Calculations on WC-type molybdenum mononitride with DFT-r2SCAN yield a unit cell volume of 20.15 Å³ and a number of formula units Z of 1.